Simulation summary

Crystal & Space group & Case & experiment & Functional & Remark & Result \\
\hline
CsBe$_4$P$_3$ (cesium beryllium phosphide) & P4/mmm & - & - & GGA-PBEsol & - & lowest q = 0 optical phonon frequency ν$_{opt}$ (minus sign if imaginary) 74.53 cm-1 \\
Sr$_2$F$_2$ClBr & P4mm & - & - & r2SCAN meta-GGA & - & lowest q = 0 optical phonon frequency ν$_{opt}$ (minus sign if imaginary) 95.27 cm-1; average κ$_L$ at room temperature 2.300 W/(m K); lattice contribution to the thermal conductivity normal to the c axis at room temperature 2.763 W/(m K); c-axis component of the lattice thermal conductivity tensor at room temperature 1.375 W/(m K); isotropic average of the lattice thermal conductivity tensor at room temperature in the absence of isotopic disorder 2.312 W/(m K) \\
BaSrF2 & R-3m & +3% biaxial strain in the (0001) plane & - & HSE12s & - & lowest q = 0 optical phonon frequency ν$_{opt}$ (minus sign if imaginary) 72.07 cm-1 \\
MgMnCo$_2$ intermetallic & P4/mmm & - & - & HSE06 hybrid DFT & doubtful: it relaxed to a cell whose proportions differ from the given one's by over 8% & lowest q = 0 optical phonon frequency ν$_{opt}$ (minus sign if imaginary) 132.3 cm-1 \\
Be3ZnTe4 & P-43m & - & - & HSE06 hybrid DFT & - & lowest q = 0 optical phonon frequency ν$_{opt}$ (minus sign if imaginary) 80.91 cm-1 \\
BaSb & P-62m & - & - & r2SCAN meta-GGA & - & lowest q = 0 optical phonon frequency ν$_{opt}$ (minus sign if imaginary) 57.92 cm-1; average κ$_L$ at room temperature 1.996 W/(m K); lattice contribution to the thermal conductivity normal to the c axis at room temperature 2.050 W/(m K); c-axis component of the lattice thermal conductivity tensor at room temperature 1.887 W/(m K); isotropic average of the lattice thermal conductivity tensor at room temperature in the absence of isotopic disorder 2.001 W/(m K) \\
Cu$_2$ZrP$_2$ (copper zirconium phosphide) & P$\bar{3}$m1 & +1.5% uniaxial strain along [0001] & - & HSE06 hybrid DFT & - & lowest q = 0 optical phonon frequency ν$_{opt}$ (minus sign if imaginary) 111.1 cm-1 \\
AgAlTe$_2$ (silver aluminum telluride) & R$\bar{3}$m & - & - & r2SCAN meta-GGA & - & lowest q = 0 optical phonon frequency ν$_{opt}$ (minus sign if imaginary) 40.54 cm-1; orientationally averaged electronic relative permittivity ε$_r$,∞ 8.370; long-wavelength refractive index n$_∞$ averaged over polarisation directions 2.893 \\
Cr$_6$O (chromium oxide) & P$\bar{3}$1m & - & - & GGA-PBEsol & - & lowest q = 0 optical phonon frequency ν$_{opt}$ (minus sign if imaginary) 111.9 cm-1 \\
MoGeSi & P4/mmm & - & - & GGA-PBEsol & - & lowest q = 0 optical phonon frequency ν$_{opt}$ (minus sign if imaginary) 158.6 cm-1; e-ph resistivity at room temperature (I ∥ ab) 32.10 μΩ·cm; c-axis ρ$_e$-ph at room temperature 17.59 μΩ·cm; λ$_{ep}$ 0.154; electron mean free path λ (300 K) 20.36 nm \\
TaNi2Cu & I4/mmm & - & - & GGA-PBEsol & - & lowest q = 0 optical phonon frequency ν$_{opt}$ (minus sign if imaginary) 148.8 cm-1; e-ph resistivity at room temperature (I ∥ ab) 40.09 μΩ·cm; c-axis ρ$_e$-ph at room temperature 66.99 μΩ·cm; λ$_{ep}$ 0.367; electron mean free path λ (300 K) 8.045 nm \\
Cd$_2$ZnSSe$_2$ & P3m1 & - & - & Stillinger-Weber (force field) & - & lowest q = 0 optical phonon frequency ν$_{opt}$ (minus sign if imaginary) 38.48 cm-1 \\
zinc-blende ZnSe & F$\bar{4}$3m & +1% uniaxial strain along [110] & unstrained ZnSe (F-43m): thermal conductivity 18 W/(m K) (polycrystal, CVD) & GGA-PBEsol & - & lowest q = 0 optical phonon frequency ν$_{opt}$ (minus sign if imaginary) 207.1 cm-1; average κ$_L$ at room temperature 19.06 W/(m K); isotropic average of the lattice thermal conductivity tensor at room temperature in the absence of isotopic disorder 20.06 W/(m K) \\
SrCuGe$_3$ (strontium copper germanide) & I4mm & - & - & GGA-PBEsol & - & lowest q = 0 optical phonon frequency ν$_{opt}$ (minus sign if imaginary) 95.32 cm-1 \\
PtAlF$_6$ (platinum aluminum fluoride) & C2/m & on the lattice of PtInF6 & - & r²SCAN+rVV10 & - & lowest q = 0 optical phonon frequency ν$_{opt}$ (minus sign if imaginary) 101.5 cm-1 \\
Ba$_2$Ca$_2$Cu$_4$BiSb$_3$ & Cm & - & - & PET-MAD-S 1.6 (machine-learned potential) & - & lowest q = 0 optical phonon frequency ν$_{opt}$ (minus sign if imaginary) 57.81 cm-1 \\
Na$_3$TeF & Pm$\bar{3}$m & -0.8% biaxial strain in the (001) plane & - & WC & - & lowest q = 0 optical phonon frequency ν$_{opt}$ (minus sign if imaginary) 102.0 cm-1 \\
AlPS$_4$ & I222 & - & - & r²SCAN+D3(BJ) & - & lowest q = 0 optical phonon frequency ν$_{opt}$ (minus sign if imaginary) 75.13 cm-1; average κ$_L$ at room temperature 8.473 W/(m K); isotropic average of the lattice thermal conductivity tensor at room temperature in the absence of isotopic disorder 8.570 W/(m K) \\
Zr$_2$HgAl intermetallic & P4/mmm & - & - & SOGGA & - & lowest q = 0 optical phonon frequency ν$_{opt}$ (minus sign if imaginary) 89.21 cm-1 \\
Rb2AlF6 & P-3m1 & on the lattice of K2AlF6 & - & WC & - & lowest q = 0 optical phonon frequency ν$_{opt}$ (minus sign if imaginary) 65.21 cm-1 \\
Si$_2$CN$_4$ & Aea2 & +1.2% uniaxial strain along [100] & - & GGA-PBEsol & - & lowest q = 0 optical phonon frequency ν$_{opt}$ (minus sign if imaginary) 96.52 cm-1 \\
K$_2$ScF$_5$ (potassium scandium fluoride) & P4/mmm & - & - & r²SCAN+D3(BJ)-ATM & - & lowest q = 0 optical phonon frequency ν$_{opt}$ (minus sign if imaginary) -40.67 cm-1; orientationally averaged electronic relative permittivity ε$_r$,∞ 1.912; long-wavelength refractive index n$_∞$ averaged over polarisation directions 1.383; signed birefringence (n$_ε$ − n$_ω$) 0.014 \\
half-Heusler TiFeTe & - & - & - & GGA-PBEsol & - & lowest q = 0 optical phonon frequency ν$_{opt}$ (minus sign if imaginary) 236.8 cm-1; orientationally averaged electronic relative permittivity ε$_r$,∞ 20.72; average κ$_L$ at room temperature 25.38 W/(m K); isotropic average of the lattice thermal conductivity tensor at room temperature in the absence of isotopic disorder 26.86 W/(m K); long-wavelength refractive index n$_∞$ averaged over polarisation directions 4.552; signed birefringence (n$_ε$ − n$_ω$) 0.000 \\
TiZrZn$_2$ intermetallic & Fm$\bar{3}$m & - & - & SOGGA & - & lowest q = 0 optical phonon frequency ν$_{opt}$ (minus sign if imaginary) 171.3 cm-1 \\
Sr$_5$MgS$_6$ (strontium magnesium sulfide) & C2/m & +2.4% uniaxial strain along [010], other dimensions held & - & GGA-PBEsol & - & lowest q = 0 optical phonon frequency ν$_{opt}$ (minus sign if imaginary) 80.65 cm-1 \\
CuCdGaS$_3$ (copper cadmium gallium sulfide) & Cm & -3% biaxial strain in the (001) plane & - & PET-OMAD-S (machine-learned potential) & - & lowest q = 0 optical phonon frequency ν$_{opt}$ (minus sign if imaginary) 53.71 cm-1 \\
Al$_4$P$_2$AsSb & Pmm2 & at 0.5 GPa & - & GGA-PBEsol & - & lowest q = 0 optical phonon frequency ν$_{opt}$ (minus sign if imaginary) 66.36 cm-1; average κ$_L$ at room temperature 28.35 W/(m K); isotropic average of the lattice thermal conductivity tensor at room temperature in the absence of isotopic disorder 28.74 W/(m K) \\
CaH$_4$O$_2$Br$_2$ & C2/m & - & - & SevenNet-0 (machine-learned potential) & - & lowest q = 0 optical phonon frequency ν$_{opt}$ (minus sign if imaginary) 26.04 cm-1 \\
Li$_2$CaI$_4$ (lithium calcium iodide) & C2/m & - & - & HSE06 hybrid DFT & - & lowest q = 0 optical phonon frequency ν$_{opt}$ (minus sign if imaginary) 29.42 cm-1 \\
CrRh intermetallic & P4/mmm & - & - & r2SCAN meta-GGA & - & lowest q = 0 optical phonon frequency ν$_{opt}$ (minus sign if imaginary) 159.7 cm-1 \\
Nb$_5$Ir intermetallic & Cmmm & on the lattice of V5Ir & - & SevenNet-l3i5 (machine-learned potential) & - & lowest q = 0 optical phonon frequency ν$_{opt}$ (minus sign if imaginary) 81.44 cm-1 \\
damiaoite (PtIn$_2$) & - & -1.2% biaxial strain in the (111) plane & - & r2SCAN meta-GGA & - & lowest q = 0 optical phonon frequency ν$_{opt}$ (minus sign if imaginary) 135.8 cm-1 \\